compound, space group, system, method, remark, result
luzonite-type In3GaAs4, P-43m, "interstitial As, in the growth that favours it most", r2SCAN+rVV10 with HSE06 band edges, -, "defect formation energy ΔH_D,q (q = +3, E_F = E_V) 2.42 eV; defect formation energy ΔH_D,q (q = +2, E_F = E_V) 2.58 eV; defect formation energy ΔH_D,q (q = +1, E_F = E_V) 2.04 eV; defect formation energy ΔH_D,q (q = 0, E_F = E_V) 2.62 eV"
GaN with a Ti₀.₆Er₀.₄O₁.₈ overlayer, -, -, r2SCAN with hybrid band edges, a learned potential made the glass; 4f levels left out, valence band discontinuity (hole barrier) 1.017 eV